1. BrCl<sub>2</sub>DyNTb (C2/m): HSE06 (remark: 4f levels left out) computed direct gap E<sub>g</sub>^dir 3.51 eV
2. zircon-type O<sub>4</sub>SiTi: HSE06 computed direct gap E<sub>g</sub>^dir 4.45 eV